Fe2NiB [I-4] was studied in HSE, where its net moment equals 6.27 μB/formula unit.